DFT results

Sn₃O₄ (tritin tetroxide) [P2₁/c] / r2SCAN meta-GGA / net moment per formula unit: 0.00 μB
filled skutterudite Co₄SnSb₁₂ / r²SCAN+rVV10 / net moment per formula unit: 0.00 μB
intermetallic ScNb₂Mn₃ [P4/mmm] / r2SCAN meta-GGA / net moment per formula unit: 6.5 μB
ScTiNCl2 [P3m1] / r²SCAN+rVV10 / net moment per formula unit: 0.00 μB